Within DFT (r2SCAN), Ba2Sb in Fm-3m, cubic is found to have a lowest Γ-point phonon frequency excluding acoustic modes (imaginary reported as negative) of 78.43 cm⁻¹, a mean coefficient of linear thermal expansion at T = 300 K of 13.40 10⁻⁶/K, a Grüneisen coefficient at a temperature of 300 K of 1.175, a C_p at 300 K of 76.56 J/(mol K) and an entropy S at T = 298.15 K of 161.16 J/(mol K).
SrAl2C2 in P-3m1 was studied in DFT (r2SCAN), where its lowest Γ-point phonon frequency excluding acoustic modes (imaginary reported as negative) equals 145.0 cm⁻¹, its mean coefficient of linear thermal expansion at T = 300 K equals 7.450 10⁻⁶/K, its linear thermal expansivity normal to the c-axis at 300 K equals 5.954 10⁻⁶/K, its c-axis coefficient of thermal expansion (CTE) at 300 K equals 10.44 10⁻⁶/K, its Grüneisen coefficient at a temperature of 300 K equals 1.253 and its C_p at 300 K equals 93.65 J/(mol K).
Within DFT-PBEsol, half-Heusler HfCoBi in F-43m, cubic is found to have a lowest Γ-point phonon frequency excluding acoustic modes (imaginary reported as negative) of 151.1 cm⁻¹, a direction-averaged optical dielectric constant of 19.76, a mean coefficient of linear thermal expansion at T = 300 K of 8.289 10⁻⁶/K, a Grüneisen coefficient at a temperature of 300 K of 1.666, a C_p at 300 K of 72.00 J/(mol K) and an entropy S at T = 298.15 K of 106.20 J/(mol K).
Within PET-OMAD-S (machine-learned potential), Y3SnC in Pm-3m, cubic is found to have a lowest Γ-point phonon frequency excluding acoustic modes (imaginary reported as negative) of 109.9 cm⁻¹, a mean coefficient of linear thermal expansion at T = 300 K of 8.678 10⁻⁶/K, a Grüneisen coefficient at a temperature of 300 K of 1.326, a C_p at 300 K of 114.50 J/(mol K) and an entropy S at T = 298.15 K of 163.15 J/(mol K).
GaAlAs2 in P2/m, monoclinic was studied in DFT (r2SCAN), where its lowest Γ-point phonon frequency excluding acoustic modes (imaginary reported as negative) equals 52.25 cm⁻¹, its mean coefficient of linear thermal expansion at T = 300 K equals 5.957 10⁻⁶/K, its Grüneisen coefficient at a temperature of 300 K equals 0.752, its C_p at 300 K equals 91.16 J/(mol K) and its entropy S at T = 298.15 K equals 119.56 J/(mol K).
SiS2 in Cc, monoclinic was studied in PET-OMAD-S (machine-learned potential), where its lowest Γ-point phonon frequency excluding acoustic modes (imaginary reported as negative) equals 56.40 cm⁻¹, its mean coefficient of linear thermal expansion at T = 300 K equals 13.80 10⁻⁶/K, its Grüneisen coefficient at a temperature of 300 K equals 0.694, its C_p at 300 K equals 62.25 J/(mol K) and its entropy S at T = 298.15 K equals 74.52 J/(mol K). When SiS2 (Ibam) is measured, the heat capacity is 77.5 J/(mol K) (298 K) and the standard entropy is 80 J/(mol K).
Within PET-OMAD-S (machine-learned potential), Al4PAs2Sb in I-4, tetragonal is found to have a lowest Γ-point phonon frequency excluding acoustic modes (imaginary reported as negative) of 86.67 cm⁻¹, a mean coefficient of linear thermal expansion at T = 300 K of 3.714 10⁻⁶/K, a Grüneisen coefficient at a temperature of 300 K of 0.474, a C_p at 300 K of 176.32 J/(mol K) and an entropy S at T = 298.15 K of 221.84 J/(mol K).
Within DFT-PBEsol, Ta3Te in Pm-3n, cubic is found to have a lowest Γ-point phonon frequency excluding acoustic modes (imaginary reported as negative) of 89.03 cm⁻¹, a mean coefficient of linear thermal expansion at T = 300 K of 8.101 10⁻⁶/K, a Grüneisen coefficient at a temperature of 300 K of 2.116, a C_p at 300 K of 99.08 J/(mol K) and an entropy S at T = 298.15 K of 152.76 J/(mol K).